DFT results

Y6NiS5 (space group #12)
functional: r²SCAN
width of the photon-energy range with hyperbolic dispersion: 0.00 eV
⟨ε_2^inter⟩ (800–2500 nm): 27

Y6AsP2S3 (space group #12)
functional: r²SCAN
width of the photon-energy range with hyperbolic dispersion: 0.00 eV
⟨ε_2^inter⟩ (800–2500 nm): 2.7

IrPtZn2 (space group P4/mmm)
functional: r²SCAN
width of the photon-energy range with hyperbolic dispersion: 0.00 eV
⟨ε_2^inter⟩ (800–2500 nm): 28

Y2RhIr3Ga4 (space group #115)
functional: r²SCAN
width of the photon-energy range with hyperbolic dispersion: 0.00 eV
⟨ε_2^inter⟩ (800–2500 nm): 33

Sm2Pd2In (space group P4/mbm)
functional: r²SCAN
width of the photon-energy range with hyperbolic dispersion: 0.00 eV
⟨ε_2^inter⟩ (800–2500 nm): 41

LaZn2Al6 (space group #123)
functional: r²SCAN
width of the photon-energy range with hyperbolic dispersion: 0.00 eV
⟨ε_2^inter⟩ (800–2500 nm): 62

Li2Mg2PdCuSn2 (space group P-4m2)
functional: r²SCAN
width of the photon-energy range with hyperbolic dispersion: 0.00 eV
⟨ε_2^inter⟩ (800–2500 nm): 13

Ca2Zn2In (space group #71)
functional: r²SCAN
width of the photon-energy range with hyperbolic dispersion: 0.00 eV
⟨ε_2^inter⟩ (800–2500 nm): 34